Computed values

## WPd₄Pt [No. 10]
r2SCAN results
n(W 5d) per atom summed over filled states: 4.7
occupied W 5d band centre relative to EF: -3.30 eV
n(Pd 4d) per atom summed over filled states: 9.2
occupied Pd 4d band centre relative to EF: -2.96 eV
n(Pt 5d) per atom summed over filled states: 8.9
occupied Pt 5d band centre relative to EF: -3.86 eV